First-principles data

Calculations on Ti2CF2 in R-3m with r2SCAN+rVV10 yield an integrated solar absorptance A_sol of an optically flat surface of 46 %, a plasmonic figure of merit −ε′/ε″ at 633 nm of 0.00, a R(633 nm) of 47 % and a reflectivity difference ΔR between polarisations at λ = 633 nm of 5 points.
With r2SCAN meta-GGA, we obtain for YPt2 in Fd-3m an integrated solar absorptance A_sol of an optically flat surface of 40 %, a plasmonic figure of merit −ε′/ε″ at 633 nm of 0.00, a R(633 nm) of 59 % and a visible light transmittance of a film 10 nm thick of 12 %.
Calculations on intermetallic CaCu3Zn2 in P6/mmm with r2SCAN meta-GGA yield an integrated solar absorptance A_sol of an optically flat surface of 22 %, a plasmonic figure of merit −ε′/ε″ at 555 nm of 2.01, a R(555 nm) of 74 %, a visible light transmittance of a film 10 nm thick of 49 %, a reflectivity difference ΔR between polarisations at λ = 555 nm of 27 points and an ωp,mid/ωp,max (principal values) of 0.68.
With r2SCAN meta-GGA, we obtain for ThSbTe2 in Amm2 an integrated solar absorptance A_sol of an optically flat surface of 47 %, a plasmonic figure of merit −ε′/ε″ at 633 nm of 0.00, a R(633 nm) of 45 % and a visible light transmittance of a film 10 nm thick of 38 %.
With r2SCAN meta-GGA, we obtain for the tantalum tungsten boride TaWB3 in Cmcm an integrated solar absorptance A_sol of an optically flat surface of 31 %, a plasmonic figure of merit −ε′/ε″ at 450 nm of 0.49, a R(450 nm) of 59 % and a reflectivity difference ΔR between polarisations at λ = 450 nm of 6 points.
Calculations on rock-salt ScSb in Fm-3m with r2SCAN meta-GGA yield an integrated solar absorptance A_sol of an optically flat surface of 55 %, a plasmonic figure of merit −ε′/ε″ at 250 nm of 0.13, a R(250 nm) of 39 %, a visible light transmittance of a film 10 nm thick of 29 %, a reflectivity difference ΔR between polarisations at λ = 250 nm of 0 points and an ωp,mid/ωp,max (principal values) of 1.
With r2SCAN+rVV10, we obtain for Pt2Zn2SnSb in P-4m2 an integrated solar absorptance A_sol of an optically flat surface of 29 %.
Calculations on D023 Cu3Zn in I4/mmm with r2SCAN meta-GGA yield an integrated solar absorptance A_sol of an optically flat surface of 16 %, a plasmonic figure of merit −ε′/ε″ at 300 nm of 0.28, a R(300 nm) of 46 % and a visible light transmittance of a film 10 nm thick of 51 %.